{"formula": "MgZn4Se5", "sg": "No. 8", "xc": "PET-OMAD-S (machine-learned potential)", "unit-cell volume (20 atoms) [Å³]": 461.7}